At the HSE level, a vacancy of O next to interstitial H in cubic Sc2O3 [Ia-3] (remark: the atom fills the vacancy) shows a metastable transition level ε(+2/+1) measured from the VBM of 1.11 eV and a metastable transition level ε(+2/+1) measured down from the CBM of 4.58 eV.

According to GGA-PBEsol, Ba1 Ge2 Mg2 [I4/mmm, no. 139] has a formation energy from the elements of -0.51 eV per atom.